r2SCAN+rVV10 predicts that SnC2O4 (C2/c, No. 15) has a mass-specific isochoric heat capacity at 298 K of 0.523 J/(g K).